DFT results

DFT-r2SCAN run on tetragonal Al12MgSc3 (P4/mmm, no. 123) finished: energy above hull = 17 meV/atom, cohesive energy = 3.90 eV/atom, states at Fermi level = 0.33 per eV per atom, unenhanced Sommerfeld coefficient = 12.5 mJ/(mol K²), density = 2.93 g/cm³
DFT-r2SCAN run on YMnRuSi2 (I-4m2) finished: energy above hull = 0.0 meV/atom, cohesive energy = 5.44 eV/atom, states at Fermi level = 0.26 per eV per atom, unenhanced Sommerfeld coefficient = 3.05 mJ/(mol K²), density = 6.14 g/cm³
DFT-r2SCAN run on tetragonal Ag2Pd5Cr (I4/mmm, no. 139) finished: energy above hull = 11 meV/atom, cohesive energy = 3.82 eV/atom, states at Fermi level = 0.79 per eV per atom, unenhanced Sommerfeld coefficient = 14.88 mJ/(mol K²), density = 10.8 g/cm³
DFT-r2SCAN run on rhombohedral Pd3SbO8 (R-3m, no. 166) finished: energy above hull = 109 meV/atom, cohesive energy = 3.78 eV/atom, states at Fermi level = 0.29 per eV per atom, unenhanced Sommerfeld coefficient = 8.2 mJ/(mol K²), density = 5.80 g/cm³, formation energy with spin-orbit coupling = -0.653 eV/atom
r2SCAN+rVV10 run on PuSb (P4/mmm) finished: energy above hull = 95 meV/atom, cohesive energy = 4.12 eV/atom, states at Fermi level = 0.78 per eV per atom, unenhanced Sommerfeld coefficient = 3.70 mJ/(mol K²), density = 11.21 g/cm³, formation energy with spin-orbit coupling = -0.810 eV/atom [observed: PuSb (Fm-3m): formation enthalpy -150 kJ/mol (298 K); PuSb (fcc, Fm-3m): density 9.86 g/cm³]
r2SCAN+rVV10 run on monoclinic UCCl (C2/m, no. 12) finished: energy above hull = 0.0 meV/atom, cohesive energy = 6.22 eV/atom, states at Fermi level = 0.07 per eV per atom, unenhanced Sommerfeld coefficient = 0.48 mJ/(mol K²), density = 7.93 g/cm³, formation energy with spin-orbit coupling = -1.214 eV/atom
DFT-r2SCAN run on tetragonal Ga2AgRh4Cr (P4/mmm, no. 123) finished: energy above hull = 73 meV/atom, cohesive energy = 4.60 eV/atom, states at Fermi level = 0.33 per eV per atom, unenhanced Sommerfeld coefficient = 6.24 mJ/(mol K²), density = 10.52 g/cm³
DFT-r2SCAN run on orthorhombic AlAg2Y6 (Immm, no. 71) finished: energy above hull = 41 meV/atom, cohesive energy = 4.00 eV/atom, states at Fermi level = 0.88 per eV per atom, unenhanced Sommerfeld coefficient = 18.63 mJ/(mol K²), density = 5.19 g/cm³
DFT-r2SCAN run on orthorhombic GaZn2CuLa (Imm2, no. 44) finished: energy above hull = 55 meV/atom, cohesive energy = 3.13 eV/atom, states at Fermi level = 0.61 per eV per atom, unenhanced Sommerfeld coefficient = 7.20 mJ/(mol K²), density = 7.09 g/cm³
DFT-r2SCAN run on tetragonal In2AgCuPd2Zr2 (P-4m2, no. 115) finished: energy above hull = 19 meV/atom, cohesive energy = 4.40 eV/atom, states at Fermi level = 0.37 per eV per atom, unenhanced Sommerfeld coefficient = 6.88 mJ/(mol K²), density = 9.29 g/cm³
r2SCAN+U run on monoclinic IrNiMg2O6 (P21/c, no. 14) finished: energy above hull = 61 meV/atom, states at Fermi level = 0.01 per eV per atom, unenhanced Sommerfeld coefficient = 0.2 mJ/(mol K²), density = 6.61 g/cm³, formation energy with spin-orbit coupling = -1.778 eV/atom
DFT-r2SCAN run on tetragonal IrRu2Hf3 (P4/mmm, no. 123) finished: energy above hull = 37 meV/atom, cohesive energy = 7.36 eV/atom, states at Fermi level = 0.42 per eV per atom, unenhanced Sommerfeld coefficient = 5.94 mJ/(mol K²), density = 15.11 g/cm³, formation energy with spin-orbit coupling = -0.898 eV/atom
DFT-r2SCAN run on tetragonal Ir2RuYB (P4/mmm, no. 123) finished: energy above hull = 67 meV/atom, cohesive energy = 6.80 eV/atom, states at Fermi level = 0.32 per eV per atom, unenhanced Sommerfeld coefficient = 3.75 mJ/(mol K²), density = 13.25 g/cm³, formation energy with spin-orbit coupling = -0.609 eV/atom
DFT-r2SCAN run on monoclinic Au11PdCa (C2/m, no. 12) finished: energy above hull = 28 meV/atom, cohesive energy = 3.58 eV/atom, states at Fermi level = 0.27 per eV per atom, unenhanced Sommerfeld coefficient = 8.3 mJ/(mol K²), density = 15.6 g/cm³, formation energy with spin-orbit coupling = -0.210 eV/atom
DFT-r2SCAN run on monoclinic AlAgBa (C2/m, no. 12) finished: energy above hull = 47 meV/atom, cohesive energy = 3.08 eV/atom, states at Fermi level = 0.61 per eV per atom, unenhanced Sommerfeld coefficient = 4.32 mJ/(mol K²), density = 5.15 g/cm³
DFT-r2SCAN run on Pd3Al2 (I4/mmm) finished: energy above hull = 18 meV/atom, cohesive energy = 4.75 eV/atom, states at Fermi level = 0.30 per eV per atom, unenhanced Sommerfeld coefficient = 3.50 mJ/(mol K²), density = 8.67 g/cm³
DFT-r2SCAN run on tetragonal InPt9Sc2 (P4/mmm, no. 123) finished: energy above hull = 3 meV/atom, cohesive energy = 6.03 eV/atom, states at Fermi level = 0.73 per eV per atom, unenhanced Sommerfeld coefficient = 20.8 mJ/(mol K²), density = 17.07 g/cm³, formation energy with spin-orbit coupling = -0.865 eV/atom
DFT-r2SCAN run on Cu13CrGe3S16 (P-43n) finished: energy above hull = 1 meV/atom, cohesive energy = 3.87 eV/atom, states at Fermi level = 0.30 per eV per atom, unenhanced Sommerfeld coefficient = 23.8 mJ/(mol K²), density = 4.61 g/cm³
DFT-r2SCAN run on orthorhombic PdYSi2 (Pnma, no. 62) finished: energy above hull = 0.0 meV/atom, cohesive energy = 5.28 eV/atom, states at Fermi level = 0.30 per eV per atom, unenhanced Sommerfeld coefficient = 2.84 mJ/(mol K²), density = 5.91 g/cm³
DFT-r2SCAN run on tetragonal CrMoTa4 (P4/mmm, no. 123) finished: energy above hull = 44 meV/atom, cohesive energy = 6.86 eV/atom, states at Fermi level = 0.82 per eV per atom, unenhanced Sommerfeld coefficient = 11.64 mJ/(mol K²), density = 14.61 g/cm³, formation energy with spin-orbit coupling = -0.049 eV/atom
DFT-r2SCAN run on La3YAl8 (R3m) finished: energy above hull = 13 meV/atom, cohesive energy = 4.26 eV/atom, states at Fermi level = 0.67 per eV per atom, unenhanced Sommerfeld coefficient = 19.1 mJ/(mol K²), density = 4.57 g/cm³
DFT-r2SCAN run on tetragonal FeMn2Ta3 (P4/mmm, no. 123) finished: energy above hull = 26 meV/atom, cohesive energy = 5.92 eV/atom, states at Fermi level = 0.57 per eV per atom, unenhanced Sommerfeld coefficient = 8.10 mJ/(mol K²), density = 13.84 g/cm³, formation energy with spin-orbit coupling = -0.107 eV/atom
DFT-r2SCAN run on tetragonal RhMg2CaBa (P4/mmm, no. 123) finished: energy above hull = 65 meV/atom, cohesive energy = 2.84 eV/atom, states at Fermi level = 0.57 per eV per atom, unenhanced Sommerfeld coefficient = 6.70 mJ/(mol K²), density = 3.69 g/cm³
DFT-r2SCAN run on K2Cr3As3 (Amm2) finished: energy above hull = 0.0 meV/atom, cohesive energy = 3.05 eV/atom, states at Fermi level = 0.21 per eV per atom, unenhanced Sommerfeld coefficient = 4.00 mJ/(mol K²), density = 3.97 g/cm³
DFT-r2SCAN run on tetragonal CuHf4Ge (I422, no. 97) finished: energy above hull = 46 meV/atom, cohesive energy = 5.93 eV/atom, states at Fermi level = 1.07 per eV per atom, unenhanced Sommerfeld coefficient = 15.12 mJ/(mol K²), density = 12.45 g/cm³, formation energy with spin-orbit coupling = -0.392 eV/atom
DFT-r2SCAN run on SrPd2Al (R-3m) finished: energy above hull = 26 meV/atom, cohesive energy = 4.17 eV/atom, states at Fermi level = 0.41 per eV per atom, unenhanced Sommerfeld coefficient = 3.84 mJ/(mol K²), density = 6.15 g/cm³
DFT-r2SCAN run on monoclinic IrNi2Sr2 (C2/c, no. 15) finished: energy above hull = 68 meV/atom, cohesive energy = 4.11 eV/atom, states at Fermi level = 0.51 per eV per atom, unenhanced Sommerfeld coefficient = 6.05 mJ/(mol K²), density = 7.34 g/cm³, formation energy with spin-orbit coupling = -0.101 eV/atom
DFT-r2SCAN run on SrCu2Zn3 (Cmcm) finished: energy above hull = 0.0 meV/atom, cohesive energy = 2.54 eV/atom, states at Fermi level = 0.38 per eV per atom, unenhanced Sommerfeld coefficient = 5.40 mJ/(mol K²), density = 6.45 g/cm³
DFT-r2SCAN run on monoclinic In3AgY3 (C2/m, no. 12) finished: energy above hull = 18 meV/atom, cohesive energy = 3.76 eV/atom, states at Fermi level = 0.59 per eV per atom, unenhanced Sommerfeld coefficient = 9.73 mJ/(mol K²), density = 6.47 g/cm³
DFT-r2SCAN run on tetragonal Rh2BaAsP (I4mm, no. 107) finished: energy above hull = 2 meV/atom, cohesive energy = 4.86 eV/atom, states at Fermi level = 0.67 per eV per atom, unenhanced Sommerfeld coefficient = 7.85 mJ/(mol K²), density = 7.23 g/cm³
DFT-r2SCAN run on CuZn3 (Pmmn) finished: energy above hull = 3 meV/atom, cohesive energy = 2.16 eV/atom, states at Fermi level = 0.21 per eV per atom, unenhanced Sommerfeld coefficient = 1.96 mJ/(mol K²), density = 8.21 g/cm³
DFT-r2SCAN run on monoclinic Ag3SrBa5 (C2/m, no. 12) finished: energy above hull = 89 meV/atom, cohesive energy = 2.39 eV/atom, states at Fermi level = 0.97 per eV per atom, unenhanced Sommerfeld coefficient = 20.52 mJ/(mol K²), density = 4.36 g/cm³